Simulation summary

La3Ni2Ru2P4 (No. 164), 99Ru nuclear gamma resonance (NGR) spectrum by r²SCAN => isomer shift against Ru metal (Ru) -0.41 mm/s, quadrupole coupling (Ru) -0.34 mm/s, field gradient Vzz (Ru) -4.40 ×10²¹ V/m², field gradient's asymmetry (Ru) 0.00
Sc2Ru2In (Immm), 99Ru Mössbauer spectrum by r²SCAN => isomer shift against Ru metal (Ru) 0.04 mm/s, quadrupole coupling (Ru) -0.17 mm/s, field gradient Vzz (Ru) -2.16 ×10²¹ V/m², field gradient's asymmetry (Ru) 0.09
CsTlRuO4 (No. 82), 99Ru nuclear gamma resonance (NGR) spectrum by r²SCAN+rVV10 => isomer shift against Ru metal (Ru) 0.44 mm/s, quadrupole coupling (Ru) 0.23 mm/s, field gradient Vzz (Ru) 2.93 ×10²¹ V/m², field gradient's asymmetry (Ru) 0.00
LaRu2Zn2C (P4/mmm), 99Ru Mössbauer spectrum by r²SCAN => isomer shift against Ru metal (Ru) -0.32 mm/s, quadrupole coupling (Ru) 0.68 mm/s, field gradient Vzz (Ru) 8.80 ×10²¹ V/m², field gradient's asymmetry (Ru) 0.43
La4Ru2Zn3 (C2/m), 99Ru Mössbauer spectrum by r²SCAN => isomer shift against Ru metal (Ru) -0.16 mm/s, quadrupole coupling (Ru) 1.29 mm/s, field gradient Vzz (Ru) 16.7 ×10²¹ V/m², field gradient's asymmetry (Ru) 0.58
RuOF (No. 92), 99Ru nuclear gamma resonance (NGR) spectrum by r²SCAN => isomer shift against Ru metal (Ru) -0.75 mm/s, quadrupole coupling (Ru) -0.56 mm/s, field gradient Vzz (Ru) -7.18 ×10²¹ V/m²
Co3RuIr4 (P4/mmm), 99Ru Mössbauer spectrum by r²SCAN => isomer shift against Ru metal (Ru) -0.08 mm/s, quadrupole coupling (Ru) -0.12 mm/s, field gradient Vzz (Ru) -1.52 ×10²¹ V/m², field gradient's asymmetry (Ru) 0.00
YCoRu2C (P4/mmm), 99Ru Mössbauer spectrum by r²SCAN => isomer shift against Ru metal (Ru) -0.32 mm/s, quadrupole coupling (Ru) 0.51 mm/s, field gradient Vzz (Ru) 6.55 ×10²¹ V/m², field gradient's asymmetry (Ru) 0.78
VMoRu (No. 129), 99Ru nuclear gamma resonance (NGR) spectrum by r²SCAN => isomer shift against Ru metal (Ru) -0.04 mm/s, quadrupole coupling (Ru) -0.07 mm/s, field gradient Vzz (Ru) -0.94 ×10²¹ V/m², field gradient's asymmetry (Ru) 0.00
Ta2NiRu (I4/mmm), 99Ru Mössbauer spectrum by r²SCAN => isomer shift against Ru metal (Ru) 0.15 mm/s, quadrupole coupling (Ru) -0.04 mm/s, field gradient Vzz (Ru) -0.55 ×10²¹ V/m², field gradient's asymmetry (Ru) 0.00
La2RuPd (No. 38), 99Ru nuclear gamma resonance (NGR) spectrum by r²SCAN => isomer shift against Ru metal (Ru) -0.29 mm/s, quadrupole coupling (Ru) 0.49 mm/s, field gradient Vzz (Ru) 6.33 ×10²¹ V/m², field gradient's asymmetry (Ru) 0.87
Bi2MnRuO8 (No. 65), 99Ru nuclear gamma resonance (NGR) spectrum by r²SCAN => isomer shift against Ru metal (Ru) -0.18 mm/s, quadrupole coupling (Ru) -0.35 mm/s, field gradient Vzz (Ru) -4.50 ×10²¹ V/m², field gradient's asymmetry (Ru) 0.91
Ru2TaAl (No. 123), 99Ru nuclear gamma resonance (NGR) spectrum by r²SCAN => isomer shift against Ru metal (Ru) -0.24 mm/s, quadrupole coupling (Ru) -0.27 mm/s, field gradient Vzz (Ru) -3.43 ×10²¹ V/m², field gradient's asymmetry (Ru) 0.03
FeRu2Ir6 (C2/m), 99Ru Mössbauer spectrum by r²SCAN => isomer shift against Ru metal (Ru) -0.14 mm/s, quadrupole coupling (Ru) 0.12 mm/s, field gradient Vzz (Ru) 1.58 ×10²¹ V/m², field gradient's asymmetry (Ru) 0.96
Ti2Fe2RuIrAl2 (No. 115), 99Ru nuclear gamma resonance (NGR) spectrum by r²SCAN => isomer shift against Ru metal (Ru) -0.09 mm/s
La3RuBr3 (No. 214), 99Ru nuclear gamma resonance (NGR) spectrum by r²SCAN+rVV10 => isomer shift against Ru metal (Ru) 0.59 mm/s, quadrupole coupling (Ru) -0.54 mm/s, field gradient Vzz (Ru) -6.99 ×10²¹ V/m², field gradient's asymmetry (Ru) 0.00